With r2SCAN, we obtain for monoclinic Zn3Ag2Ca2 in C2/m, monoclinic an enthalpy of formation of -0.26 eV/atom.